optPBE-vdW gives Ge5Si4C [Imm2] (remark: doubtful: it includes the strain energy of another functional's geometry) a formation energy per atom of 0.2 eV per atom.
r2SCAN+rVV10 and r2SCAN gives BaAg2Te2 [Pnma] a centre wavenumber of the strongest Raman band of 133 cm-1, an area % of the strongest Raman peak of 49, a Raman efficiency (strongest line) of 2600 ×10⁻⁹ per cm per sr, a Raman efficiency (total) of 5500 ×10⁻⁹ per cm per sr and a ⟨ε∞⟩ of 9.10.
DFT-HSE06 predicts that a Mg-for-Ga substitution in InGa3O6 [P-1] (site 2i at 0.42 0.69 0.82) has a (0/1+) thermodynamic transition level above the valence band edge of 0.60 eV, a (0/1+) thermodynamic transition level below the conduction band edge of 3.16 eV, a (1-/0) thermodynamic transition level above the valence band edge of 0.84 eV and a (1-/0) thermodynamic transition level below the conduction band edge of 2.92 eV.
r2SCAN+rVV10 gives LaGa2P3 [Imm2] a crystal density of 4.51 g/cm^3, a formation energy ΔEcp relative to the most competing phases of 69 meV/atom, a cohesive energy per atom of 4.37 eV per atom and a total DOS at the Fermi energy of 0.06 per eV per atom.